Calculated properties

A-type thulium oxyorthosilicate (600 K) was studied in r²SCAN, where its frequency below which heat is carried in 100 nm grains (50%) equals 59 cm-1 and its frequency below which heat is carried in 100 nm grains (90%) equals 359 cm-1. Ca2Pd4SbAs3 (space group P-4m2) was studied in r²SCAN, where its states at the Fermi level equals 0.41 per eV per atom. Within r²SCAN, Sr3In2Ge3O12 (space group Ia-3d) (600 K) is found to have a frequency below which heat is carried in 100 nm grains (50%) of 64 cm-1 and a frequency below which heat is carried in 100 nm grains (90%) of 176 cm-1. Within r²SCAN, Sr3Ga8Al3 (space group Immm) is found to have an elastic constant (C11) of 95.5 GPa, an elastic constant (C12) of 39.9 GPa, an elastic constant (C13) of 41.4 GPa, an elastic constant (C22) of 90.8 GPa, an elastic constant (C23) of 33.6 GPa and an elastic constant (C33) of 84.6 GPa. Within r²SCAN, HfTi2N (space group Cmmm) is found to have a resistivity at 300 K (a) of 30 μΩ cm, a resistivity at 300 K (b) of 19 μΩ cm and a resistivity at 300 K (c) of 18 μΩ cm. rhodium diantimonide (RhSb2) (space group Pnnm) was studied in r²SCAN, where its colour CIELAB (L*) equals 74, its colour CIELAB (a*) equals 0.00, its colour CIELAB (b*) equals -7 and its colour CIELAB (C*) equals 7. P-421c Pd4Se(100) on Fm-3m YH2(110) was studied in r²SCAN+rVV10, where its work of separation equals 3.23 J/m², its shortest distance across equals 1.66 Å and its contact potential equals 3.12 eV. NiPtSi2 (space group P2_1/m) was studied in r²SCAN, where its volume equals 14 Å³ per atom. Sb2Se2S (space group R-3m) was studied in r²SCAN+rVV10, where its formation energy equals -0.3 eV per atom. ScInSe3 (space group Cmc2_1) was studied in r²SCAN+rVV10, where its exfoliation energy equals 16.9 meV/Å² and its exfoliation energy without the dispersion term equals 3.65 meV/Å². Ti2Ru4Ni2B (space group I4/mmm) was studied in HSE06, where its volume equals 12 Å³ per atom. Within r²SCAN, Ca3Au5 (space group P-62m) is found to have a bulk modulus of 68 GPa. Y7Au2Te2 (space group Imm2) was studied in r²SCAN, where its formation energy equals -1.0 eV per atom. Within r²SCAN, La2RuIr3Ge4 (space group P-4m2) is found to have a colour CIELAB (L*) of 76, a colour CIELAB (a*) of -2, a colour CIELAB (b*) of 5 and a colour CIELAB (C*) of 5. Within r²SCAN, CaCu3Ga2Sb2O12 (space group Pn-3) is found to have an energy above hull of 32 meV/atom, a cohesive energy of 4.58 eV/atom, a density of 6.45 g/cm³ and a formation energy with spin-orbit coupling of -1.649 eV/atom. Within r²SCAN, Sc2Pt4InGe (space group Amm2) is found to have a field gradient Vzz (In) of 10.2 ×10²¹ V/m², a field gradient's asymmetry (In) of 0.41, a quadrupole coupling size (In) of 191 MHz, a highest NQR line (In) of 31.4 MHz, a field gradient Vzz (Ge) of 6.60 ×10²¹ V/m² and a field gradient's asymmetry (Ge) of 0.66. potassium selenate (K2SeO4) (space group Fddd) was studied in r²SCAN, where its nearest neighbours (Se–O) equals 1.65 Å and its nearest neighbours (K–O) equals 2.69 Å. Zr3Si2 (space group P4/mbm) was studied in r²SCAN, where its magnetic moment equals 0.0 μB per atom. K3HCl2 (space group Immm) was studied in r²SCAN+rVV10, where its hole mass (along a) equals 3.0 m_e and its hole mass (along b) equals 3.6 m_e. BaCd2(AsO4)2 (space group R-3) was studied in r²SCAN, where its calculated band gap equals 2.7 eV. Cu3MnTe2S2 (space group Cmm2) was studied in r²SCAN (remark: metallic, and in good metals electrons carry most of the heat), where its bulk over shear modulus equals 1.90, its longitudinal sound speed equals 3.39 km/s, its transverse sound speed equals 1.89 km/s, its mean sound speed equals 2.10 km/s, its Debye temperature equals 222 K and its minimum lattice thermal conductivity equals 0.50 W/(m K). Within HSE06, ordered Cs0.75K0.25Au (space group Pmmm) is found to have a calculated least direct gap of 0.81 eV, a calculated band gap with spin-orbit coupling of 0.60 eV and a calculated least direct gap with spin-orbit coupling of 0.78 eV. Within r²SCAN, Ta2V (space group Cmcm) is found to have an interband ε2 (3 eV) of 20 and an interband ε2 (5 eV) of 12. KNa3Pt2H4 (space group P-4m2) was studied in WC, where its lowest optical phonon at the zone centre (negative if imaginary) equals 55.63 cm⁻¹.